Simulation summary

YAg2In (space group I4/mmm, no. 139) / HISS / unit cell volume (8 atoms): 169.3 Å³